Simulation summary

## BeCd3Te4 [P3m1]
r²SCAN+D3(BJ)-ATM results
lowest optical phonon frequency at Γ (imaginary shown as negative): 22.51 1/cm
average high-frequency dielectric constant: 7.176
directionally averaged long-wavelength refractive index: 2.679

## Co3Ni [Pm-3m, #221], lattice parameters set to MoCo3 values
DFT-r2SCAN results
lowest optical phonon frequency at Γ (imaginary shown as negative): 174.8 1/cm

## Ga2MgSrZn [I-4m2, #119], +0.75% (110) biaxial strain
DFT-PBEsol results
lowest optical phonon frequency at Γ (imaginary shown as negative): 90.53 1/cm

## Bi2Ca2SSr2 [I4/mmm, #139], uniaxial [001] strain of -4.5%
DFT-r2SCAN results
lowest optical phonon frequency at Γ (imaginary shown as negative): 36.51 1/cm